When VPt9Ga2 in P4/mmm is calculated with r2SCAN, the shear modulus is 85.4 GPa, the Young's modulus is 229 GPa, the Poisson ratio is 0.34, the density is 18.1 g/cm³, the hydrostatic bulk modulus is 243 GPa and the universal anisotropy index is 0.12. When wurtzite zinc selenide is calculated with r2SCAN, the density is 5.27 g/cm³, the energy above competing phases is -523 meV/atom and the cohesive energy is 2.85 eV/atom. Experimentally, it has a density of 5.26 g/cm³ (wurtzite, 300 K). Experimentally, ZnSe (zincblende, F-43m) has a cohesive energy of 2.7 eV per atom. When RbFe(SO4)2 in C2/m is calculated with r²SCAN+U, the formation energy is -1.79 eV per atom. We ran r2SCAN on Ni6InAs in P4/mmm and found that its colour CIELAB (L*) is 84, its colour CIELAB (a*) is -1, its colour CIELAB (b*) is 13 and its colour CIELAB (C*) is 13. We ran r2SCAN on CsPO2N2H4 in P43212 (remark: signs depend on the cell's orientation) and found that its electrons' part of the Pockels coefficient (r41) is 0.00 pm/V. When a N self-interstitial (N_i) in boron nitride in F-43m is calculated with r²SCAN with HSE06 band edges, the emission width at 300 K (electron capture at charge 0) is 0.74 eV. When monolayer WSi2N4 stacked on monolayer Mo0.25W0.75S2 is calculated with r²SCAN+rVV10, the binding energy is 20.49 meV/Å², the spacing is 3.36 Å and the interface dipole is -0.114 eV. We ran HSE06 on NiAuPd3Al in P-6m2 (on the lattice of NiAuPd3In) and found that its density of states within about 0.2 eV of the Fermi level is 0.276 states/eV per atom. We ran r2SCAN on Ba2AgZn3Ge4 in P-4m2 and found that its shear modulus is 36.2 GPa, its Young's modulus is 90.6 GPa, its Poisson ratio is 0.25, its density is 6.56 g/cm³, its hydrostatic bulk modulus is 60.9 GPa and its universal anisotropy index is 0.29. When Ca2AlMoO6 in P21/c is calculated with r²SCAN+U, the Curie temperature is 31 K, the mean field temperature is 40 K, the Curie Weiss temperature is 40 K, the magnon bandwidth is 38 meV, the spin wave stiffness is 94 meV Å² and the exchange stiffness is 0.34 pJ/m. We ran r²SCAN+rVV10 on Sr3AlBi3 in Cmce and found that its bulk modulus is 35 GPa. When Ag9Pt in Pmmm is calculated with PBEsol, the bulk modulus is 131 GPa. When CuAl2(110)/HfIr3(111) is calculated with r²SCAN+rVV10, the work of separation is 4.59 J/m², the shortest distance across is 2.46 Å and the contact potential is -0.423 eV. We ran r²SCAN+U on dysprosium manganite in P63cm and found that its field gradient Vzz (Mn) is -0.81 ×10²¹ V/m², its field gradient's asymmetry (Mn) is 0.47, its quadrupole coupling size (Mn) is 6.48 MHz and its highest NQR line (Mn) is 1.87 MHz. When Y6MgNi2 in Immm is calculated with r2SCAN, the plasma frequency is 1.58 eV, the rms Fermi velocity is 1.49 ×10⁵ m/s, the resistivity times mean free path is 32.0 ×10⁻¹⁶ Ω m², the lowest plasma frequency is 1.53 eV, the highest plasma frequency is 1.66 eV and the resistivity times mean free path along best axis is 30.1 ×10⁻¹⁶ Ω m². When AgMnSbO4F2 in P21/c is calculated with r²SCAN+U+rVV10 (remark: the magnetic order is undecided), the largest atomic moment is 2.52 μB, the magnetisation is 0.34 T and the lead of parallel spins over the best other order is -1 meV per magnetic atom.